DFT results

crystal; symmetry; functional; result
CuAu2; #139; PBEsol; formation enthalpy 0.0 eV atom⁻¹
CrV4S8; P63/mmc; r²SCAN; V/N 16 Å^3/atom